ordered Sn0.25Ge0.5Si0.25C in Aem2 by HSE06 hybrid DFT => ΔE vs. I-4 order 5.743 meV atom⁻¹
LiAgIn2Se4 (lithium silver indium selenide) in Aem2 by HSE06 hybrid DFT (remark: doubtful: it includes the strain energy of another functional's geometry) => ΔE vs. I-4 order 43.19 meV atom⁻¹
CuAgAl2Te4 (copper silver aluminum telluride) in Aem2 by DFT-LDA => ΔE vs. I-4 order 38.35 meV atom⁻¹